Compound, Space group, System, Method, Remark, Result
amorphous W60Zr40, -, -, r²SCAN, a learned potential made the glass, harmonic phonon specific heat at 100 K 0.123 J g⁻¹ K⁻¹; harmonic phonon specific heat at 150 K 0.146 J g⁻¹ K⁻¹; harmonic phonon specific heat at 200 K 0.155 J g⁻¹ K⁻¹; harmonic phonon specific heat at 250 K 0.160 J g⁻¹ K⁻¹; harmonic phonon specific heat at 300 K 0.163 J g⁻¹ K⁻¹; harmonic phonon specific heat at 400 K 0.166 J g⁻¹ K⁻¹
tetragonal Ge1 N4 Si1 Zn2, "I-4, tetragonal", nitrogen vacancy defect (Vac_N), r²SCAN with HSE06 band edges, -, zero-phonon line for hole capture in charge state 0 3.13 eV; lattice relaxation energy for hole capture by the 0 charge state 0.67 eV; mean energy of the phonons coupled to hole capture by a centre of charge 0 58 meV; Huang–Rhys factor (lower bound) for hole capture in the 0 charge state 11.5; classical activation energy for non-radiative capture of a hole by the defect with charge 0 2.26 eV; PL peak position for radiative hole capture by the 0 charge state 2.46 eV